DFT results

## Ti-W compound TiW₄ (C2/m, No. 12), (010) surface plane
r2SCAN meta-GGA results
surface energy per unit area: 3.18 J m-2

## Sc3Pt2Au (P4/mmm), neutral Pt-on-Au antisite, 24-atom cell
optB88-vdW results
electronic density of states near the Fermi level (within about 0.4 eV): 0.682 states/eV per atom